{"compound": "calcium palladium titanium oxide Ca2PdTiO6", "space_group": "C2/m", "method": "r2SCAN meta-GGA", "total magnetic moment [μB per formula unit]": 0.00}
{"compound": "epsilon1-Cu3Ge", "method": "HSE06 hybrid DFT", "total magnetic moment [μB per formula unit]": 0.00}
{"compound": "MnIr4", "space_group": "I4/m", "method": "DFT (PBEsol)", "remark": "not the ground state", "total magnetic moment [μB per formula unit]": 1.83}
{"compound": "TaSi", "space_group": "C2/m", "method": "r2SCAN meta-GGA", "total magnetic moment [μB per formula unit]": 0.00}
{"compound": "chromium tantalum oxide CrTa2O7", "space_group": "I-4m2", "method": "r2SCAN meta-GGA", "remark": "the magnetic order is undecided", "total magnetic moment [μB per formula unit]": 2.0}
{"compound": "Al2BN3", "space_group": "R3m", "method": "r2SCAN meta-GGA", "total magnetic moment [μB per formula unit]": 0.00}
{"compound": "lead nickel oxide PbNi19O20", "space_group": "P4/nmm", "method": "r²SCAN+U", "total magnetic moment [μB per formula unit]": 0.00}
{"compound": "lanthanum yttrium oxide LaYO2", "space_group": "R-3m", "method": "r2SCAN meta-GGA", "total magnetic moment [μB per formula unit]": 0.00}
{"compound": "strontium ruthenium iron oxide Sr3RuFeO7", "space_group": "I4mm", "method": "r2SCAN meta-GGA", "total magnetic moment [μB per formula unit]": 0.00}
{"compound": "ZnSnP2", "space_group": "P-4m2", "method": "r²SCAN+rVV10", "total magnetic moment [μB per formula unit]": 0.00}
{"compound": "SrPb(BO3)2", "space_group": "R-3", "method": "r2SCAN meta-GGA", "total magnetic moment [μB per formula unit]": 0.00}
{"compound": "lanthanum platinum hydride LaPtH5", "space_group": "P21", "method": "r2SCAN meta-GGA", "total magnetic moment [μB per formula unit]": 0.00}